HISS predicts that NiTi [P-3] (+3.38% shear strain between [0001] and [1-100]) has a density of electronic states g(E) within roughly 0.4 eV on either side of the Fermi level of 0.610 states/eV per atom. r2SCAN+rVV10 predicts that a TaN(10-10) (P-6m2)/RbSmS2(10-14) stack (remark: this method failed a lab check: work of separation) has an interfacial work of separation of 0.84 J/m^2. DFT-r2SCAN gives the Nb-Mo-Ir-Al compound NbMoIr2Al4 [P-4m2] a density of 9.307 g cm⁻³, a nearest-neighbor distance averaged over all atoms of 2.673 Å, an a-axis lattice constant of 3.833 Å, a lattice constant c of 8.274 Å and an avg. NN distance at the Ir site (12 neighbors) of 2.797 Å. r2SCAN+rVV10 predicts that Ag1 F2 Mo1 O4 P1 [P-1] has a largest atom-resolved magnetic moment of 0.59 Bohr magnetons, a magnetization of 0.00 T and an energy of the lowest non-ferromagnetic order relative to the ferromagnetic state of -69 meV per magnetic atom. DFT-r2SCAN gives Ga1 O3 Sb1 [Pm-3m] an enthalpy of formation of -1.3 eV/atom. DFT-HSE06 predicts that sodium silver chromium bromide (Na2AgCrBr6) [R3] has a max abs(m) in Cr atomic spheres of 2.97 Bohr magnetons. DFT-PBEsol predicts that P substituting for S (site 2 of 3) in Zn5S3Se2 [R3m] (11.1% P) (remark: doubtful) has a cell spin magnetic moment of 0.241 Bohr magnetons and a maximum local spin moment of 0.031 Bohr magnetons. r2SCAN+rVV10 gives amorphous SiO2/In2O3-doped ZnO (10.7 mol% SiO2 and 7 mol% In2O3) (remark: a learned potential made the glass; this method failed its lab check; its conductivities tend to be low) an Allen–Feldman (AF) thermal conductivity at T = 300 K of 0.706 W/mK and a thermal diffusivity α at 300 K of 0.274 mm²/s. DFT-r2SCAN predicts that the Y-Ta-Ir-Al compound YTaIr2Al [I-4m2] has an Y 4d partial density of states at the Fermi level per eV per Y atom of 1.17, a Ta 5d partial density of states at the Fermi level per eV per Ta atom of 1.42, an Ir 5d partial density of states at the Fermi level per eV per Ir atom of 0.55 and an Al 3p partial density of states at the Fermi level per eV per Al atom of 0.72. PET-MAD-S 1.6 (machine-learned potential) gives Al1 As2 In2 P1 [P3m1] a polycrystalline shear modulus in the Voigt-Reuss-Hill approximation of 30.95 GPa, a Hill Young's modulus EH of 79.88 GPa, a C11 of 110.6 GPa, a C12 of 43.63 GPa, a C13 of 35.30 GPa and a C33 of 122.1 GPa. DFT-r2SCAN predicts that yttrium scandium indium oxide (YSc2InO) [P4/mmm] has an Y 4d partial density of states at the Fermi level per eV per Y atom of 0.94, a Sc 3d partial density of states at the Fermi level per eV per Sc atom of 1.13, an In 5s partial density of states at the Fermi level per eV per In atom of 0.002, an In 5p partial density of states at the Fermi level per eV per In atom of 0.062 and an O 2p partial density of states at the Fermi level per eV per O atom of 0.071. DFT-HSE06 gives scandium vanadium oxide (Sc2VO5) [Pna21] a calculated energy band gap of 2.4 eV. DFT-PBEsol predicts that hafnium titanium vanadium nitride (HfTiVN3) [P3m1] (under biaxial strain of -1.6% in the (0001) plane) has a mean atomic volume of 10 Å³/atom. r2SCAN+rVV10 gives Au1 Ge1 Sn1 Te3 [P21/m] an electric field gradient (EFG) Vzz at tin nuclei of -6.36 ×10²¹ V/m², a Sn quadrupolar asymmetry parameter ηQ of 0.24, an electric field gradient (EFG) Vzz at germanium nuclei of -3.69 ×10²¹ V/m², a Ge quadrupolar asymmetry parameter ηQ of 0.09, a Ge quadrupolar coupling constant CQ (absolute value) of 17.5 MHz and a position of the highest-frequency peak in the germanium NQR spectrum of 2.91 MHz. DFT-r2SCAN gives interstitial cobalt in amorphous Ti0.3333O0.6667 (mean value across sites, Fermi level pinned to the valence band edge, Co reservoir: fcc metal) (remark: the same calculation in HSE06 failed its lab check; a learned potential made the glass) a formation energy of the +3 charge state of -5.17 eV, a formation energy of the +2 charge state of -4.11 eV, a formation energy of the +1 charge state of -1.59 eV and a formation energy of the 0 charge state of 1.26 eV. PET-OMat-S+D3(BJ) (machine-learned potential) gives copper on the lithium site (site 1 of 2) in H1 Li3 O4 Te1 [P21/m] (1 in every 12 substituted) an energy of substitution of 3.4 eV. r2SCAN+rVV10 with HSE06 band edges gives fluorine on the oxygen site in prilocaine [P-1] (at the chemical potentials of the host's decomposition phases) an energy of defect formation with the Fermi level at the gap centre of 2.98 eV. DFT-r2SCAN gives magnesium beryllium silicide (MgBeSi) [P63/mmc] an enthalpy of formation of 0.0 eV/atom. r2SCAN with spin–orbit coupling gives CdSc2Se4 [Fd-3m] a valence-band split-off energy of 0.42 eV, an energy separation of the spin-split valence bands of 0.00 meV, a VB spin-splitting coefficient α of 0.00 eV Å, a spin splitting of the conduction band of 0.00 meV and a spin-splitting coefficient α for conduction electrons of 0.00 eV Å. rVV10 predicts that Zr3SSe3Te2 [P3m1] has a frequency of the lowest Γ-point optical mode (negative values denote imaginary frequencies) of 20.64 1/cm. G₀W₀@r2SCAN predicts that Be2 Ge1 P4 Sn1 [I-4] has a quasi-particle gap from single-shot GW of 1.80 eV. DFT-r2SCAN predicts that the Sr-Pd-Al-Sn compound Sr2Pd3AlSn4 [P-4m2] has a plasma energy of 4.68 eV, a Fermi-surface rms average of vF of 7.03 ×10⁵ m/s, a ρλ of 16.2 ×10⁻¹⁶ Ω m², a plasma frequency along the direction where it is lowest of 3.38 eV, an ωp,max of 5.22 eV and a resistivity–mean free path product along the best axis of 13.3 ×10⁻¹⁶ Ω m². r2SCAN+U shifted to the HSE06 gap predicts that Br6 I2 In3 U1 [C2/m] has a calculated E_onset − Eg of 0.08 eV, a direct optical absorption onset E_onset at 10 μm⁻¹ of 1.79 eV, an optical absorption coefficient for vertical transitions at a wavelength of 589 nm of 18 per μm and an ideal solar cell efficiency η (thickness L = 0.5 μm, direct absorption) of 14.4 %. DFT-r2SCAN predicts that InGaN2 [I-42d] has an E above hull of 33 meV atom⁻¹, a cohesive energy (E_coh) of 4.05 eV/atom and a density of 6.62 g cm⁻³.